cubic SrMg [Pm$\bar{3}$m]
functional: r2SCAN
dω/dP of the highest-frequency phonon: 11.6 cm-1/GPa
Grüneisen parameter of the highest-frequency mode: 1.39
γ$_{min}$ for phonon modes with ω ≥ 50 cm-1: 1.39
K: 21 GPa

hexagonal La$_{2}$AgCuSi$_{2}$ [P$\bar{6}$m2]
functional: PBEsol
minimum optical phonon frequency ω$_{min}$ at the Γ point (imaginary modes negative): 45.16 1/cm
phonon-limited in-plane resistivity ρ$_{ab}$ at room temperature: 32.25 μΩ cm
phonon contribution to the c-axis resistivity at room temperature: 303.0 μΩ cm
electron-phonon interaction constant lambda: 0.220
electronic mean free path ℓ at room temperature: 10.22 nm

C5H3AgBrNO3S [C2/c]
functional: r2SCAN+rVV10
n(N 2p) per atom summed over filled states: 3.3
occupied N 2p band center relative to the valence band maximum: -4.82 eV
n(H 1s) per atom summed over filled states: 0.7
occupied H 1s band center relative to the valence band maximum: -6.67 eV
n(S 3p) per atom summed over filled states: 1.3
occupied S 3p band center relative to the valence band maximum: -7.12 eV

I-42d ZnSnP2(110) on P-4m2 AlInAs2(100) [zincblende (110)]
functional: r2SCAN+rVV10
work of separation: 1.83 J/m²
shortest interatomic distance across the interface: 2.37 Å
interfacial dipole step Δ$_{dip}$: 0.07 eV

tetragonal NbAuAl [I4mm]
functional: HSE06
remark: doubtful: it includes the strain energy of another functional's geometry
relative total energy (P63/mmc phase taken as zero): -19.08 meV/atom

tetragonal ZrFeP [P4/nmm]
functional: r2SCAN
width of the hyperbolic frequency range: 0.00 eV
average interband ε₂ between 800 and 2500 nm: 44

trigonal ZnGeSe [P3m1]
functional: r2SCAN+rVV10
volume: 19.3 Å3/atom

orthorhombic YWN$_{3}$ [Cmcm]
functional: r2SCAN
Y root mean square displacement (1D RMSD) at 0 K: 0.035 Å
W root mean square displacement (1D RMSD) at 0 K: 0.027 Å
N root mean square displacement (1D RMSD) at 0 K: 0.054 Å

NaAlSiO4 [Pca21], O vacancy, site 4a at 0.24 0.35 0.4, in the growth that favours it most
functional: r2SCAN with HSE06 band edges
remark: further charges may be stable
formation energy (E$_{F}$ = E$_{g}$/2): 1.41 eV

K2HfF4BrCl [Cm], at 6 GPa
functional: BLYP
volume: 19.0 Å3/atom

PtCoO2 [R-3m]
functional: r2SCAN+SOC
density of electronic states g(E) within roughly 0.2 eV on either side of the Fermi level: 0.113 states/eV per atom

monoclinic FeMnPtPd$_{2}$Ni$_{3}$ [Pm]
functional: PET-OMat-S (machine-learned potential)
volume: 13.3 Å3/atom

monoclinic Ba$_{2}$Bi$_{2}$O$_{5}$ [P2$_{1}$/c]
functional: r2SCAN
shear modulus of elasticity: 25 GPa
Young's modulus: 64 GPa

2H-AlN, $\mathrm{S_{N}}$, defect formation energy minimized over growth conditions
functional: r2SCAN with HSE06 band edges
remark: further charges may be stable
E$_{form}$ at the VBM (q = +1): -1.67 eV

orthorhombic CaMgS$_{2}$ [Pmmn]
functional: r2SCAN
harmonic mean of the directional hole effective masses: 0.654 m_e
G$_{Hill}$: 18.19 GPa
Hill-averaged Young's modulus: 49.53 GPa
ν$_{VRH}$: 0.362
longitudinal sound velocity v$_{l}$ (polycrystalline): 5.818 km/s

Ca2Zn2As3 [C2/m], electrons
functional: r2SCAN + spin-orbit coupling
remark: The undoped crystal's own electrons and holes change the coefficient by 10 μV/K or more up to 10¹⁸ per cm³ at 600 K and up to 10¹⁹ at 900 K, and the second set's often at heavier doping and lower temperature too. Those values, of which some even have their sign reversed, hang on the gap, and on giving electrons and holes the same relaxation time. r2SCAN usually makes a gap too narrow. HSE06 gives these bands a gap of 0.80 eV
maximum S²σ/τ at room temperature: 7.9 ×10¹⁰ W/(m K² s)
maximum S²σ/τ at 600 K: 15 ×10¹⁰ W/(m K² s)
maximum S²σ/τ at 900 K: 19 ×10¹⁰ W/(m K² s)

orthorhombic KNaGeF$_{6}$ [Pnma]
functional: r2SCAN
energy above hull (E$_{hull}$): 13 meV/atom
crystal binding energy relative to isolated atoms: 4.18 eV atom⁻¹
D$_{calc}$: 3.22 g cm⁻³

orthorhombic PrPtSn [Pnma]
functional: r2SCAN
minimum Pt–Sn interatomic distance: 2.73 Å
minimum Pr–Pt interatomic distance: 3.12 Å

hexagonal Hf$_{3}$Ni$_{2}$RhAl$_{3}$ [P$\bar{6}$2m]
functional: r2SCAN
unscreened Drude plasma energy: 3.66 eV
smallest principal Drude plasma energy ħω_p: 2.34 eV
lowest bulk plasmon energy: 16.63 eV
fraction of incident sunlight absorbed by an opaque specimen: 45 %
light transmittance τ$_{v}$ of a 10 nm layer: 16 %
width of the hyperbolic frequency range: 0.00 eV

AuSn4 [I41/a]
functional: r2SCAN
density of electronic states at ε$_{F}$: 0.46 per eV per atom

hexagonal Ca$_{2}$CuAl$_{3}$ [P6$_{3}$/mmc]
functional: r2SCAN
transition temperature T$_{c}$ calculated with μ* set to 0.10: 0.00 K
transition temperature T$_{c}$ calculated with μ* set to 0.16: 0.00 K

tetragonal LaMn$_{2}$GeP [I4mm]
functional: r2SCAN
La 5d PDOS at E$_{F}$ (states/eV/La atom): 0.74
La 4f PDOS at E$_{F}$ (states/eV/La atom): 0.053
Mn 3d PDOS at E$_{F}$ (states/eV/Mn atom): 0.38
Ge 4s PDOS at E$_{F}$ (states/eV/Ge atom): 0.016
Ge 4p PDOS at E$_{F}$ (states/eV/Ge atom): 0.13
P 3p PDOS at E$_{F}$ (states/eV/P atom): 0.12

monoclinic SrNd$_{2}$Te$_{4}$(111) surface [P2/m]
functional: r2SCAN+rVV10
remark: 4f levels left out
surface ionization potential (IP): 5.18 eV

hexagonal MgCu$_{2}$Be$_{3}$(0001) surface [P6/mmm]
functional: r2SCAN
surface energy: 2.00 J/m²